* europium tantalum oxide (EuTa2O6) in P4/mmm, no. 123: r2SCAN meta-GGA states at the Fermi level per eV per atom of its element (Eu 5d) 0.003, states at the Fermi level per eV per atom of its element (Eu 4f) 2.24, states at the Fermi level per eV per atom of its element (Ta 5d) 0.021, states at the Fermi level per eV per atom of its element (O 2p) 0.006
* high-temperature monoclinic BiPO4: r2SCAN meta-GGA field gradient Vzz (Bi) -25.3 ×10²¹ V/m², field gradient's asymmetry (Bi) 0.19, quadrupole coupling size (Bi) 259 MHz, highest NQR line (Bi) 43.0 MHz, field gradient Vzz (P) -1.56 ×10²¹ V/m², field gradient's asymmetry (P) 0.12
* Tl2Au2Se3S in Amm2, +2.4% uniaxial strain along [010]: r2SCAN meta-GGA lattice constant a 3.615 Å, lattice constant b 11.17 Å, lattice constant c 10.88 Å, density 8.103 g/cm³, mean distance to the nearest neighbour 2.692 Å, shortest distance from S to its first shell of neighbours 2.392 Å
* NaTl3Np2Te6 in C2/m: r2SCAN+rVV10 shifted to the HSE06 gap refractive index at 589 nm (along b) 3.10, refractive index at 589 nm (nearly perpendicular to the bc plane) 3.05, refractive index at 589 nm (at 5° from c) 3.20